Simulation summary

formula; space group; system; functional; result
Cd₂HgZnTe₄; Amm2; -; Stillinger-Weber (force field); incompressibility 45 GPa
Ti4Nb2Mn; C2/m; -; r2SCAN meta-GGA; "Mn quadrupolar coupling constant CQ (absolute value) 9.88 MHz; Mn NQR frequency ν_NQR (highest line) 2.79 MHz"
K2ThSnSe4; P2/m; neutral Th-on-K antisite (site 2 of 2), 32-atom cell; r2SCANh; "calculated widest gap in the density of states around EF 0.947 eV; calculated energy gap between occupied and unoccupied states 0.000 eV"
SrBi₂Al₂O₇; R32; Sn-on-Bi substitution, 1 in 8; r2SCAN meta-GGA; "net magnetic moment of the simulation cell (spin only) 1 μ_B; largest atomic spin magnetic moment 0.114 μ_B"